[hybrid DFT (HSE06)] rutile titanium dioxide, Ti vacancy diffusion, q = -4 (remark: not checked against measurements): migration barrier (one hop, over the shortest distance, 2.95 Å) = 1.69 eV
[RPA+ on r2SCAN's orbitals] rock-salt magnesium oxide, interstitial Cl diffusion, q = +1 (remark: this method missed its lab check): migration barrier (in all three dimensions) = 2.37 eV
[hybrid DFT (HSE06)] rock-salt rubidium fluoride, F vacancy diffusion, q = +1: migration barrier (one hop, over the shortest distance, 3.99 Å) = 0.60 eV
[hybrid DFT (HSE06)] MoS2 (P63/mmc), As migration by the interstitial mechanism, bulk 2H, charge +1, unpaired electrons: 2 (remark: r2SCAN's barrier changed by -0.21 eV from the smaller supercell to the larger, so it may not be converged in the cell's size; If the spin changes on the way, to 0 unpaired electrons, the barrier in r2SCAN could be as low as 0.26 eV; If the spin changes on the way, to 0 unpaired electrons, the barrier in HSE06 could be as low as 0.18 eV): migration barrier (within the (0 0 1) plane) = 0.29 eV
[HSE06 on a learned potential's paths] magnesium metagermanate ilmenite, Mg vacancy diffusion, ion charge: 2, path: the easiest: migration barrier = 1.20 eV
[RPA+ on HSE06's orbitals] tetragonal zirconia, vacancy-assisted diffusion of substitutional F on O sites, q = +3 (remark: The guest and the vacancy have formal charges of one sign, so they may repel, and be kept together only by the definition; this method missed its lab check): migration barrier (within the (0 0 1) plane) = 0.60 eV
[hybrid DFT (HSE06)] ZrSiO4, N migration by the vacancy mechanism, zircon-type, on O's site, paired with a vacancy of O, charge -1 (remark: At the highest saddle the closed shell isn't the lowest electronic state; this method missed its lab check): migration barrier (in all three dimensions) = 4.21 eV
[RPA+ on HSE06's orbitals] Al2O3, S migration by the interstitial mechanism, corundum, charge -2 (remark: this method missed its lab check): migration barrier (in all three dimensions) = 2.36 eV
[hybrid DFT (HSE06)] 4H-silicon carbide (#186), interstitial W diffusion, q = 0: migration barrier (within the (0 0 1) plane) = 3.17 eV
[hybrid DFT (HSE06)] zinc-blende ZnTe, interstitial K diffusion, q = +1 (remark: The lowest form's or the saddle's largest moves, in the smaller cell and then in HSE06, add up to over 0.8 Å, so HSE06's value is less sure; this method missed its lab check): migration barrier (in all three dimensions) = 1.08 eV
[hybrid DFT (HSE06)] GaN (P63mc), Co migration by the interstitial mechanism, wurtzite, charge +1, unpaired electrons: 2: migration barrier (within the (0 0 1) plane) = 1.22 eV
[hybrid DFT (HSE06)] α-quartz germanium dioxide, interstitial Al diffusion, q = +3 (remark: this method missed its lab check): migration barrier (along [0 0 1]) = 0.41 eV
[RPA+ on HSE06's orbitals] bulk 2H-tungsten diselenide, interstitial Co diffusion, q = 0, unpaired electrons: 1 (remark: At the lowest form or the saddle a carrier is only weakly bound, and spreads over much of the supercell; this method missed its lab check): migration barrier (within the (0 0 1) plane) = 1.04 eV
[RPA+ on HSE06's orbitals] SiGe, B migration by the interstitial mechanism, ordered zinc-blende, charge +1 (remark: In earlier runs, with structures that HSE06 relaxed itself, its barrier was 0.72 eV, so r2SCAN's may not suit this or the later methods): migration barrier (in all three dimensions) = 0.60 eV
[r2SCAN on a learned potential's paths] beta-tantalum oxynitride (#14), O vacancy diffusion, ion charge: -2, path: the easiest: migration barrier = 1.08 eV
[DFT (r2SCAN)] bixbyite indium oxide (#206), interstitial W diffusion, q = +4 (remark: In r2SCAN a form with the displaced host atom further from the guest, or the host further rearranged, lies up to 1.2 eV below the lowest compact form; If the spin changes on the way, to 2 unpaired electrons, the barrier in r2SCAN could be as low as 1.58 eV; If the spin changes on the way, to 2 unpaired electrons, the barrier in HSE06 could be as low as 1.50 eV): migration barrier (in all three dimensions) = 1.94 eV
[r2SCAN on a learned potential's paths] SrP3 (C2/m), Sr migration by the vacancy mechanism, path: the easiest: migration barrier = 0.92 eV
[HSE06 on a learned potential's paths] wolframite-type nickel molybdate, O vacancy diffusion, ion charge: -2, path: the easiest: migration barrier = 1.05 eV
[DFT (r2SCAN)] zinc-blende ZnSe (#216), vacancy-assisted diffusion of substitutional In on Zn sites, q = -1: migration barrier (in all three dimensions) = 1.37 eV, top of the highest hop in which the guest moves = 1.08 eV
[r2SCAN on a learned potential's paths] Ba2InAlO5 (P63/mmc), Ba migration by the interstitial mechanism, charge: 2, path: the easiest: migration barrier = 0.55 eV
[DFT (r2SCAN)] Nb (Im-3m), Cu migration by the vacancy mechanism, bcc, on Nb's site, paired with a vacancy of Nb: migration barrier (in all three dimensions) = 1.05 eV, top of the highest hop in which the guest moves = 1.05 eV, activation energy of diffusion = 3.53 eV, vacancy formation energy = 2.82 eV, solute-vacancy binding energy (positive if they attract) = 0.34 eV
[RPA+ on HSE06's orbitals] hexagonal boron nitride, interstitial Zn diffusion, q = 0 (remark: this method missed its lab check): migration barrier (within the (0 0 1) plane) = 0.08 eV
[RPA+ on HSE06's orbitals] zinc-blende aluminum arsenide, interstitial Br diffusion, q = -1 (remark: not checked against measurements): migration barrier (in all three dimensions) = 0.72 eV
[DFT (r2SCAN)] bulk 2H-tungsten disulfide (#194), interstitial Li diffusion, q = +1: migration barrier (within the (0 0 1) plane) = 0.54 eV